Calculated properties

## Tl2WO2F4 in C2
r2SCAN+rVV10 results
cell volume V (18 atoms): 290.0 Å³
volume per atom: 16.11 Å³

## AgCrTe₂ in #160
r2SCAN+rVV10 results
cell volume V (hexagonal axes): 310.1 Å³
number of atoms in the cell: 12
volume per atom: 25.84 Å³

## Be₃CdTe₄ in #121
HSE06 results
cell volume V (Z = 2): 402.2 Å³
volume per atom: 25.14 Å³

## Br₄Cl₂GeRb₂ in #12
r²SCAN results
cell volume V: 560.1 Å³
number of atoms in the cell: 18

## BaCaN₄ in #5
PET-OMat-S (machine-learned potential) results
cell volume V: 193.7 Å³
number of formula units Z: 2

## ordered Sc₀.₂₅Ga₀.₂₅Al₀.₅N in #156
PBEsol results
cell volume V (8 atoms): 92.83 Å³

## CoGe₄Y₂ in #38
r²SCAN results
cell volume V: 268.2 Å³
number of formula units Z: 2

## CsP₂Rh₂ in #139
r2SCAN+rVV10 results
cell volume V: 218.6 Å³
number of formula units Z: 2
volume per atom: 21.86 Å³

## ordered SrZr₀.₅Hf₀.₅O₃ in #124
PBEsol results
cell volume V (20 atoms): 271.8 Å³
volume per atom: 13.59 Å³

## Y3Ga2Al3 in Cmcm
r²SCAN results
cell volume V (32 atoms): 689.3 Å³

## CaF2-type cobalt disilicide
PBEsol results
cell volume V: 149.8 Å³
number of formula units Z: 4

## lithium metaphosphate (LiPO₃) in #60
HSE06 results
cell volume V: 454.0 Å³
number of formula units Z: 8

## 1T-platinum disulfide
PBE results
remark: it relaxed far from the starting structure
cell volume V (Z = 1): 71.88 Å³

## AlIn₂Se₂Te in #8
HSE06+D3 results
cell volume V: 732.5 Å³
number of formula units Z: 4

## FeGe₂Ti₂ in #127
GAM results
remark: doubtful: it relaxed to a cell whose proportions differ from the given one's by over 8%
cell volume V (10 atoms): 149.2 Å³

## B₄Cs₂O₉Si in #5
r²SCAN results
cell volume V (Z = 2): 455.0 Å³